Computed values

At the HSE06+BSE level, HfSiO4 in I41/amd (+2% biaxial strain in the (001) plane) shows an Eb (lowest direct exciton) of 1.066 eV, an optical gap (lowest bright exciton) of 6.273 eV and a n(589 nm) with excitonic effects of 1.983.
At the HSE06+BSE level, XeC₂O₄F₂ in #12 (-3% (100) biaxial strain) shows an Eb (lowest direct exciton) of 3.896 eV.